IrNi3Te8 [C2/m, no. 12]; r²SCAN+rVV10; mean Bader basin volume (Ni) 12.7 Å³; mean Bader basin volume (Ir) 19.9 Å³; mean Bader basin volume (Te) 27.6 Å³
Al8ZrC7 [R-3m, no. 166], Y at infinite dilution; r²SCAN (remark: it replaces Zr); heat of solution at saturation 0.64 eV; change of volume 5.6 Å³ per solute atom
BeCdS2 [Pna21, no. 33]; strained cells' stresses (r²SCAN+rVV10); longitudinal modulus, as AMSET was given it 124 GPa
SnPdSc [P-62m, no. 189]; r²SCAN; plasma frequency 3.53 eV; rms Fermi velocity 3.99 ×10⁵ m/s; resistivity times mean free path 16.7 ×10⁻¹⁶ Ω m²; lowest plasma frequency 2.86 eV; highest plasma frequency 4.57 eV; resistivity times mean free path along best axis 10.9 ×10⁻¹⁶ Ω m²
Ti6FeN4 [Cmcm, no. 63]; r²SCAN; absorption of a small sphere in water (400 to 700 nm) 16 μm²/μm³; absorption of a small sphere in water (700 to 1350 nm) 5.2 μm²/μm³
Sn2Sc6Si [P-62m, no. 189]; r²SCAN; interband ε2 (0.5 eV) 32; interband ε2 (0.75 eV) 22; interband ε2 (1 eV) 17; interband ε2 (1.25 eV) 15; interband ε2 (1.5 eV) 18; interband ε2 (2 eV) 18
LiBC4N4 (LiTCB) [P-43m, no. 215]; G0W0 from r²SCAN, before the exciton; computed band gap by G0W0, before the exciton 10.88 eV
Pb2ZrTiO6 [I4mm], (110) surface, ending in Pb2O2 over ZrTiO4, from the bulk band edges; HSE; surface electron affinity 2.00 eV
InZrHf2 [P4/mmm, no. 123]; r²SCAN; nearest neighbours (Hf–Hf) 3.13 Å; nearest neighbours (Zr–In) 3.13 Å
Cd5OS4 [I-4m2, no. 119]; r²SCAN+D4; volume 22.9 Å³ per atom
ZrTiMo [I4mm]; MACE-MPA-0 (machine-learned potential); volume 18.6 Å³ per atom
ordered Si0.5Ge0.5 [P-6m2, no. 187], under +3.6% shear between [0001] and [11-20]; DFT-LDA; lowest optical phonon at the zone centre (negative if imaginary) 61.07 cm⁻¹
C16H4F6P2S2 [P-1]; rVV10; volume 12.3 Å³ per atom
cubic BeS(100)/cubic PbSe(100) interface; r²SCAN+rVV10; work of separation 0.59 J/m²; shortest distance across 2.21 Å; interface dipole 1.18 eV
tetragonal lithium metaborate; strained cells' levels (r²SCAN, without spin-orbit coupling); electrons' deformation potential 3.3 eV
Ca5Ge2N6 [C2/m, no. 12], V_Ca^{0}, 4h position, fractional coordinates 0, 0.25, 0.5, under calcium-rich conditions; r²SCAN; unrelaxed formation energy 6.42 eV; change of net moment 2 μB